First-principles data

Calculations on the (10-11) surface of thallium bismuth telluride (space group R-3m) (terminated by half a plane of Tl over Te, from the bulk band edges) with r2SCAN+rVV10 yield a surface ionization energy of 4.6 eV. With r2SCAN, we obtain for PbMgF<sub>6</sub> (space group R-3) an in-plane electron effective mass m*<sub>ab</sub> of 0.92 mₑ and a m<sub>e</sub>* along c of 0.80 mₑ. With PBEsol, we obtain for MnCo (space group P4/mmm) a max. atomic moment of 2.13 μB, a μ<sub>0M</sub> of 0.00 T and an abs((N_↑ − N_↓)/(N_↑ + N_↓)) at E<sub>F</sub> of 0.00 %. With HSE06, we obtain for Li<sub>2</sub>Hg(HF<sub>2</sub>)F<sub>4</sub> (space group C2/m) a maximum magnitude of the atomic-sphere moment μ(Hg) of 0.36 μB and a maximum magnitude of the atomic-sphere moment μ(F) of 0.16 μB. Calculations on Au<sub>2</sub>SnCuIn<sub>2</sub> (space group P-4m2) with SevenNet-l3i5 (machine-learned potential) yield an elastic stiffness c11 of 72.46 GPa, an elastic stiffness c12 of 64.70 GPa, an elastic stiffness c13 of 59.74 GPa, an elastic stiffness c33 of 70.87 GPa and an elastic stiffness c44 of -8.37 GPa. Calculations on NbPd5As (space group P4/mmm) with r2SCAN yield a shear modulus of 45.0 GPa, a Young's modulus (Y) of 124 GPa, a Poisson ratio of 0.38, a crystallographic density D<sub>x</sub> of 10.4 g/cm³, a bulk modulus (K) of 172 GPa and a universal anisotropic index of 0.83. With r2SCAN, we obtain for a random alloy of Cu3As0.75Fe0.25S4 (space group I-42m) a ΔE<sub>f</sub> of -0.3 eV/atom. Calculations on InGa2 (space group I4/mmm) with r2SCAN yield an ε′(633 nm) of -52 and an Im(ε) at 633 nm of 19. Calculations on the (0001) surface of Au<sub>2</sub>Al<sub>2</sub>Sn (space group P6<sub>3</sub>/mmc) (terminated by Sn over Au) with r2SCAN yield a workfunction of 4.3 eV. With PBEsol+D3, we obtain for CsKBrI (space group R3m) a lowest zone-centre optic mode frequency (negative when imaginary) of 60.13 cm^-1. With r2SCAN, we obtain for cesium chlorate (space group R3m) a largest longitudinal component of the piezoelectric stress tensor in any direction of 0.14 C m⁻², a largest longitudinal piezoelectric charge coefficient of 6.3 pC/N, a largest shear piezoelectric modulus d of 11.3 pC/N, an abs(d<sub>h</sub>) of 5.2 pC/N, a maximum g<sub>33</sub> over all directions of 133 mV m/N and a maximum thickness-mode electromechanical coupling coefficient k_t² of 1.5 %. Calculations on Cu3Zn2Al (space group Cmmm) with PET-OMat-S (machine-learned potential) yield a ΔE<sub>f</sub> of -0.1 eV/atom.